scandium chloride (ScCl₃) (R-3)
functional: PET-OMat-S+D3(BJ) (machine-learned potential)
cell volume (hexagonal axes, Z = 6): 618.3 Å³
volume per atom: 25.76 Å³

orthorhombic nickel germanide (Pnma)
functional: RPBE
cell volume: 114.0 Å³
number of formula units Z: 4
volume per atom: 14.25 Å³